DFT results

## PbAg2Se2 (P-3m1)
PET-OMAD-S (machine-learned potential) results
volume of the unit cell (Z = 1): 117.8 Å³